First-principles data

Cl$_8$Na$_2$SnTi (P2/m, monoclinic); r2SCAN+rVV10; E_above_hull 53 meV per atom; atomisation energy per atom 3.53 eV per atom; D$_{calc}$ 2.71 g/cm^3; SOC-corrected formation energy -1.763 eV per atom
K2CaMgH6 (Fm-3m); r2SCAN; electron effective mass m* 0.57 m₀
RhIn on top of InGaAs$_2$(110); r2SCAN; interfacial energy 0.80 J m-2
B$_4$Nd (P4/mbm, tetragonal); r2SCAN; plasma frequency 2.95 eV; rms electron group velocity at E$_F$ 6.19 ×10⁵ m/s; λ × ρ$_0$ 37.3 ×10⁻¹⁶ Ω m²; minimum plasma frequency 2.65 eV; largest principal plasma frequency 3.47 eV; electrical resistivity times electron mean free path (ρ·λ) for transport along the best axis 26.4 ×10⁻¹⁶ Ω m²